DFT results

We ran r2SCAN+rVV10 on SrAlSb2 in C2/c and found that its formation energy is -0.62 eV per atom.

When PdSiSe3 in C2/m (at T = 300 K) is calculated with r2SCAN+rVV10, the lattice thermal conductivity is 8.9 W/(m K), the isotopically pure lattice thermal conductivity is 9.5 W/(m K), the lattice thermal conductivity in 100 nm grains is 5.7 W/(m K), the lattice thermal diffusivity is 5.7 mm²/s, the isochoric heat capacity is 1.58 MJ/(m³ K) and the heat capacity weighted anharmonic linewidth percent of frequency is 0.74.